{"formula": "AsGa₅Sb₂Se₃", "sg": "Pmm2, No. 25", "xc": "DFT-PBEsol", "unit cell volume [Å³]": 291.2, "number of atoms in the cell": 11}
{"formula": "CsK2ScV2O8", "sg": "P-3m1", "xc": "r2SCAN+rVV10", "unit cell volume (Z = 1) [Å³]": 220.6}
{"formula": "mercury aluminum carbide Hg₂Al₂C", "sg": "R3̄m, No. 166", "xc": "DFT (r2SCAN)", "unit cell volume (hexagonal axes, 15 atoms) [Å³]": 235.5}
{"formula": "intermetallic Ti₃MoRu₃Co", "sg": "P4mm, No. 99", "xc": "DFT-PBEsol", "unit cell volume (Z = 1) [Å³]": 110.9}
{"formula": "Nb2V4Fe3N3", "sg": "C2/c", "xc": "DFT (r2SCAN)", "unit cell volume (Z = 4) [Å³]": 551.0, "volume per atom [Å³]": 11.48}
{"formula": "rubidium cobalt oxide RbCoO₂", "sg": "I4̄2d, No. 122", "xc": "r2SCAN+U", "unit cell volume (Z = 4) [Å³]": 268.0, "volume per atom [Å³]": 16.75}
{"formula": "half-Heusler NiSbTm", "xc": "PET-OMat-S (machine-learned potential)", "unit cell volume [Å³]": 248.9, "number of formula units Z": 4, "volume per atom [Å³]": 20.74}
{"formula": "BiClDyO₄Pr", "sg": "P4mm, No. 99", "xc": "hybrid DFT (HSE06)", "unit cell volume [Å³]": 141.2, "number of formula units Z": 1}
{"formula": "silver tin bromide AgSnBr₃", "sg": "P1, No. 1", "xc": "DFT-PBEsol", "unit cell volume [Å³]": 169.6, "number of formula units Z": 1}
{"formula": "lanthanum aluminum oxide LaAl₃O₆", "sg": "C2/c, No. 15", "xc": "r2SCAN+D3(BJ)-ATM", "unit cell volume (40 atoms) [Å³]": 517.6}
{"formula": "intermetallic Au₂In₂Bi", "sg": "P3̄m1, No. 164", "xc": "DFT-PBEsol", "unit cell volume (5 atoms) [Å³]": 122.3}
{"formula": "intermetallic MgHf₅Ir₆", "sg": "Immm, No. 71", "xc": "DFT (r2SCAN)", "unit cell volume [Å³]": 407.3, "number of atoms in the cell": 24, "volume per atom [Å³]": 16.97}
{"formula": "neptunium diantimonide (NpSb₂)", "sg": "P4/nmm, No. 129", "xc": "DFT (LDA)", "remark": "not the ground state", "unit cell volume [Å³]": 150.0, "number of atoms in the cell": 6}
{"formula": "strontium dioxide (SrO₂)", "sg": "Cmcm, No. 63", "xc": "DFT (r2SCAN)", "unit cell volume [Å³]": 209.3, "number of atoms in the cell": 12}
{"formula": "sodium zinc nickel oxide Na₂ZnNiO₄", "sg": "P4₁22, No. 91", "xc": "DFT (r2SCAN)", "unit cell volume (32 atoms) [Å³]": 317.8}
{"formula": "lanthanum cobalt indium boride LaCo₂In₂B", "sg": "P4/mmm, No. 123", "xc": "SOGGA", "unit cell volume (6 atoms) [Å³]": 99.94}
{"formula": "Ag₂BeSe₄Si", "sg": "I4̄, No. 82", "xc": "DFT-PBEsol", "unit cell volume (16 atoms) [Å³]": 348.4, "volume per atom [Å³]": 21.77}
{"formula": "NaPb2IO6", "sg": "Pa-3", "xc": "DFT (r2SCAN)", "unit cell volume [Å³]": 578.4, "number of atoms in the cell": 40}
{"formula": "manganese(II) orthosilicate (Mn₂SiO₄)", "sg": "Fd3̄m, No. 227", "xc": "rigid-ion Morse (force field)", "remark": "not the ground state", "unit cell volume (56 atoms) [Å³]": 591.3}
{"formula": "Cl₇IPb₄", "sg": "Pm, No. 6", "xc": "r2SCAN+SOC", "unit cell volume [Å³]": 342.1, "number of atoms in the cell": 12}
{"formula": "KCu2VO4", "sg": "I-42m", "xc": "hybrid DFT (HSE06)", "unit cell volume (Z = 2) [Å³]": 210.1}
{"formula": "magnesium chromite (MgCr₂O₄)", "sg": "Fd3̄m, No. 227", "xc": "revPBE+D3", "unit cell volume (Z = 8) [Å³]": 580.2}
{"formula": "tantalum tungsten telluride TaWTe", "sg": "P4/nmm, No. 129", "xc": "r2SCAN+rVV10", "unit cell volume (6 atoms) [Å³]": 123.8, "volume per atom [Å³]": 20.64}
{"formula": "red bronze KMo₃O₉", "xc": "DFT-PBE", "unit cell volume [Å³]": 771.7, "number of formula units Z": 4}